Simulation summary

formula & space group & system & theory & theoretical band-gap energy [eV] \\
\hline
KAuF4 & I4/mcm & on the lattice of KBrF4 & DFT-PBEsol & 2.37 \\